Calculated properties

crystal, symmetry, system, method, frequency below which heat is carried (50%) [cm-1], frequency below which heat is carried (90%) [cm-1]
trigonal NiGa2Se4, P-3m1, T = 300 K, r2SCAN+rVV10, 58, 104
monoclinic Ta2PdSe2S4, C2/m, T = 300 K, r2SCAN+rVV10, 47, 124
trigonal ZnBeS2, P3m1, T = 600 K, DFT-r2SCAN, 67, 203
CaRh3B2, P6/mmm, at 300 K, DFT-r2SCAN, 126, 204